DFT results

MgBeTeS (space group R3m, rhombohedral); r²SCAN+rVV10; unit cell volume (hexagonal axes) 272.3 Å³; number of formula units Z 3
NaAlGeO4 (space group Pnma); DFT (r2SCAN); volume of the unit cell (28 atoms) 262.9 Å³
La4N3 (space group Pm-3m, cubic); DFT (r2SCAN); cell volume V 146.7 Å³; number of formula units Z 1
Zn2Sn2AsSb3 (space group C2, monoclinic); DFT (r2SCAN); unit-cell volume 478.3 Å³; number of formula units Z 2
MnCo3Ni (space group R3m, rhombohedral); DFT-PBEsol; unit cell volume (hexagonal axes, Z = 3) 154.1 Å³; volume per atom 10.27 Å³
SrSnS3 (space group Pnma, orthorhombic); DFT (r2SCAN); cell volume (20 atoms) 459.6 Å³
Ba3Sr2Ti5O15 (space group C2/m, monoclinic); HSE06+D3; volume of the unit cell 598.0 Å³; number of formula units Z 2
zirconium oxide sulfide (space group P-4m2, tetragonal); DFT-PBE (remark: doubtful: it relaxed to a cell whose proportions differ from the given one's by over 8%); unit-cell volume 128.1 Å³; number of atoms in the cell 6; volume per atom 21.35 Å³